DFT results

When monoclinic AgGe2As3 in Cc, #9 is calculated with r2SCAN, the phonon contribution to the Helmholtz free energy (T = 50 K) is 29 meV per atom, the phonon contribution to the Helmholtz free energy (T = 100 K) is 24 meV per atom, the phonon contribution to the Helmholtz free energy (T = 200 K) is 2 meV per atom, the phonon contribution to the Helmholtz free energy (T = 298 K) is -31 meV per atom, the phonon contribution to the Helmholtz free energy (T = 600 K) is -174 meV per atom and the phonon contribution to the Helmholtz free energy (T = 1000 K) is -423 meV per atom.
When tetragonal ordered Sr0.5Ca0.5CrO4 in I-4m2, #119 is calculated with r2SCAN, the phonon contribution to the Helmholtz free energy (T = 50 K) is 73 meV per atom, the phonon contribution to the Helmholtz free energy (T = 100 K) is 71 meV per atom, the phonon contribution to the Helmholtz free energy (T = 200 K) is 60 meV per atom, the phonon contribution to the Helmholtz free energy (T = 298 K) is 41 meV per atom, the phonon contribution to the Helmholtz free energy (T = 600 K) is -51 meV per atom and the phonon contribution to the Helmholtz free energy (T = 1000 K) is -226 meV per atom.
When YPt5Al2 in I4/mmm is calculated with r2SCAN, the phonon contribution to the Helmholtz free energy (T = 50 K) is 30 meV per atom, the phonon contribution to the Helmholtz free energy (T = 100 K) is 25 meV per atom, the phonon contribution to the Helmholtz free energy (T = 200 K) is 4 meV per atom, the phonon contribution to the Helmholtz free energy (T = 298 K) is -28 meV per atom, the phonon contribution to the Helmholtz free energy (T = 600 K) is -169 meV per atom and the phonon contribution to the Helmholtz free energy (T = 1000 K) is -415 meV per atom.
We ran r²SCAN+rVV10 on monoclinic C8H7BrO in Cc, #9 and found that its phonon contribution to the Helmholtz free energy (T = 50 K) is 205 meV per atom, its phonon contribution to the Helmholtz free energy (T = 100 K) is 203 meV per atom, its phonon contribution to the Helmholtz free energy (T = 200 K) is 196 meV per atom, its phonon contribution to the Helmholtz free energy (T = 298 K) is 186 meV per atom, its phonon contribution to the Helmholtz free energy (T = 600 K) is 134 meV per atom and its phonon contribution to the Helmholtz free energy (T = 1000 K) is 28 meV per atom.
When monoclinic TiAl10Ba3O20 in C2/m, #12 is calculated with r2SCAN, the phonon contribution to the Helmholtz free energy (T = 50 K) is 81 meV per atom, the phonon contribution to the Helmholtz free energy (T = 100 K) is 80 meV per atom, the phonon contribution to the Helmholtz free energy (T = 200 K) is 72 meV per atom, the phonon contribution to the Helmholtz free energy (T = 298 K) is 59 meV per atom, the phonon contribution to the Helmholtz free energy (T = 600 K) is -16 meV per atom and the phonon contribution to the Helmholtz free energy (T = 1000 K) is -168 meV per atom.
We ran r2SCAN on monoclinic GaYO3 in C2/c, #15 and found that its phonon contribution to the Helmholtz free energy (T = 50 K) is 65 meV per atom, its phonon contribution to the Helmholtz free energy (T = 100 K) is 63 meV per atom, its phonon contribution to the Helmholtz free energy (T = 200 K) is 54 meV per atom, its phonon contribution to the Helmholtz free energy (T = 298 K) is 37 meV per atom, its phonon contribution to the Helmholtz free energy (T = 600 K) is -51 meV per atom and its phonon contribution to the Helmholtz free energy (T = 1000 K) is -224 meV per atom.
We ran r2SCAN on K2Cu3US5 in Cmcm and found that its phonon contribution to the Helmholtz free energy (T = 50 K) is 30 meV per atom, its phonon contribution to the Helmholtz free energy (T = 100 K) is 26 meV per atom, its phonon contribution to the Helmholtz free energy (T = 200 K) is 6 meV per atom, its phonon contribution to the Helmholtz free energy (T = 298 K) is -25 meV per atom, its phonon contribution to the Helmholtz free energy (T = 600 K) is -162 meV per atom and its phonon contribution to the Helmholtz free energy (T = 1000 K) is -404 meV per atom.
When FeMo2O8(O2) in P-1 is calculated with r²SCAN+rVV10, the phonon contribution to the Helmholtz free energy (T = 50 K) is 71 meV per atom, the phonon contribution to the Helmholtz free energy (T = 100 K) is 69 meV per atom, the phonon contribution to the Helmholtz free energy (T = 200 K) is 58 meV per atom, the phonon contribution to the Helmholtz free energy (T = 298 K) is 39 meV per atom, the phonon contribution to the Helmholtz free energy (T = 600 K) is -53 meV per atom and the phonon contribution to the Helmholtz free energy (T = 1000 K) is -230 meV per atom.
When MgZrO3 in R-3 is calculated with r2SCAN, the phonon contribution to the Helmholtz free energy (T = 50 K) is 68 meV per atom, the phonon contribution to the Helmholtz free energy (T = 100 K) is 67 meV per atom, the phonon contribution to the Helmholtz free energy (T = 200 K) is 61 meV per atom, the phonon contribution to the Helmholtz free energy (T = 298 K) is 47 meV per atom, the phonon contribution to the Helmholtz free energy (T = 600 K) is -32 meV per atom and the phonon contribution to the Helmholtz free energy (T = 1000 K) is -192 meV per atom.
When rhombohedral TiMn3Ba4O12 in R-3m, #166 is calculated with r²SCAN+U, the phonon contribution to the Helmholtz free energy (T = 50 K) is 62 meV per atom, the phonon contribution to the Helmholtz free energy (T = 100 K) is 60 meV per atom, the phonon contribution to the Helmholtz free energy (T = 200 K) is 50 meV per atom, the phonon contribution to the Helmholtz free energy (T = 298 K) is 32 meV per atom, the phonon contribution to the Helmholtz free energy (T = 600 K) is -58 meV per atom and the phonon contribution to the Helmholtz free energy (T = 1000 K) is -235 meV per atom.
When triclinic AuBaS6 in P-1, #2 is calculated with r²SCAN+rVV10, the phonon contribution to the Helmholtz free energy (T = 50 K) is 36 meV per atom, the phonon contribution to the Helmholtz free energy (T = 100 K) is 31 meV per atom, the phonon contribution to the Helmholtz free energy (T = 200 K) is 10 meV per atom, the phonon contribution to the Helmholtz free energy (T = 298 K) is -20 meV per atom, the phonon contribution to the Helmholtz free energy (T = 600 K) is -155 meV per atom and the phonon contribution to the Helmholtz free energy (T = 1000 K) is -393 meV per atom.
We ran r²SCAN+U+rVV10 on CoMoTeO6 in P21212 and found that its phonon contribution to the Helmholtz free energy (T = 50 K) is 67 meV per atom, its phonon contribution to the Helmholtz free energy (T = 100 K) is 65 meV per atom, its phonon contribution to the Helmholtz free energy (T = 200 K) is 54 meV per atom, its phonon contribution to the Helmholtz free energy (T = 298 K) is 36 meV per atom, its phonon contribution to the Helmholtz free energy (T = 600 K) is -56 meV per atom and its phonon contribution to the Helmholtz free energy (T = 1000 K) is -232 meV per atom.